DFT results

Formula & Symmetry & Method & Average electron effective mass [mₑ] \\
\hline
Au2CdZn3AlGaS8 & P1 & r2SCAN & 0.24 \\
Rb$_{2}$PdSSe & Cmc2$_{1}$, orthorhombic & r2SCAN & 0.75 \\